DFT results

cesium ytterbium sulfide (CsYbS2) (P63/mmc, no. 194) | r2SCAN+rVV10 | occupied S 3p band centre relative to EF -1.64 eV
lanthanum gadolinium copper oxide (La3GdCu2O8) (P4mm, no. 99), 155Gd Mössbauer spectroscopy | r²SCAN | isomer shift δ at the Gd site referred to a source embedded in SmPd3 0.55 mm/s | quadrupole coupling eQV_zz at the Gd site 3.15 mm/s | Vzz at the Gd nucleus 7.16 ×10²¹ V/m² | (Vxx − Vyy)/Vzz at the Gd site 0.00
vanadium ruthenium oxide (VRu3O8) (Immm, no. 71) | vdW-DF (remark: doubtful: it includes the strain energy of another functional's geometry) | formation enthalpy -1.53 eV atom⁻¹
zinc-blende SnGe | GGA-PBEsol | lattice parameter a 6.116 Å | theoretical density 5.555 g/cc | average nearest-neighbor distance ⟨dNN⟩ 2.648 Å | minimum first-shell distance around Ge 2.648 Å | largest Ge–ligand distance in the first coordination shell 2.648 Å
Ru4Ir5 (R-3m) | r²SCAN | formation enthalpy -0.01 eV atom⁻¹
magnesium zinc iron oxide (Mg6ZnFeO8) (P4/mmm, no. 123) | r2SCAN+U | maximum spin moment within an atomic sphere 3.43 μ_B
FeTi3Nb2O12 (Pmna), gap: HSE06, wavelength: 248, period: 100, width: 30, height: 150 | Meep, on r2SCAN+U with the gap of HSE06 | wire grid polarizer contrast ratio at 248 nm 37.9 dB | 248 nm transmittance as a wire-grid polarizer 44 %
Zr3Ir2CuZnAl2 (Amm2, no. 38), 193Ir Mössbauer spectroscopy | r²SCAN | isomeric shift of iridium referred to Ir metal 1.88 mm/s